DFT results

According to r²SCAN+U, ZnNiFeO(PO4)2 [Pnma] has a magnetic moment per atom of 0.00 Bohr magnetons per atom. According to DFT (r2SCAN), Ba3IrN3 [P63/m] has a zz component of the Ba electric-field-gradient tensor in its principal axis system of 15.0 ×10²¹ V/m², a barium electric field gradient (EFG) asymmetry parameter of 0.09, a modulus of the barium nuclear quadrupole coupling e²Qq/h of 85.8 MHz, a highest NQR transition frequency for Ba of 42.9 MHz, a zz component of the N electric-field-gradient tensor in its principal axis system of -2.03 ×10²¹ V/m² and a nitrogen electric field gradient (EFG) asymmetry parameter of 0.07. At the DFT (r2SCAN) level, TlNp2F8 [C2/m] shows a magnetization of 0.47 T and a spin polarization of the density of states at the Fermi level of 100 %. At the Stillinger-Weber (force field) level, Zn3HgSSe2Te [Pmm2] shows a mean atomic volume of 24.8 A^3/atom. At the r²SCAN + SOC level, valence-band holes in Li2HfO3 [C2/c] shows a maximum S²σ/τ at 300 K of 16 ×10¹⁰ W/(m K² s), a maximum S²σ/τ at 600 K of 36 ×10¹⁰ W/(m K² s) and a maximum S²σ/τ at 900 K of 45 ×10¹⁰ W/(m K² s). According to r²SCAN+rVV10, C20H20Cu5N6O14 [P-1] has a bulk modulus K of 22 GPa. According to Boltzmann equation in r²SCAN, Sr2SiO3Cl2 [I4/m] has a relative coherence contribution to the lattice thermal conductivity at 300 K (BTE, r2SCAN) of 32.65 %, a κph anisotropy ratio (max/min, 300 K, r2SCAN-BTE) of 1.14, a lowest directional κL at 300 K (r2SCAN, phonon BTE) of 0.95 W/m·K, an average phonon linewidth-to-frequency ratio at 300 K from the Boltzmann transport equation with r2SCAN of 4.34 % and a lattice thermal conductivity (κxx + κyy + κzz)/3 at 300 K in r2SCAN of 1 W/m·K. According to r²SCAN+rVV10, Pb3P2S8 [P213] has a VB1–VB2 splitting of 0.00 eV.